DFT results

| Formula | Symmetry | Functional | Result |
|---|---|---|---|
| ZrMnP | No. 62 | GGA-PBE | total spin moment 2.0 μB/formula unit |
| Cr3Te4 | No. 12 | GGA-PBEsol | magnetic moment 9.69 μB/formula unit |